Within the study of adsorption in HSE06+D4 (starting from r²SCAN's structures), BaYScTe4 (100) [#62] is found to have a HSE06-D4 adsorption energy of CO of -0.74 eV.